Calculated properties

Calculations on Lu$_{2}$SnTe (I$\bar{4}$2d) with PBEsol yield an average volume per atom of 38.2 Å3/atom.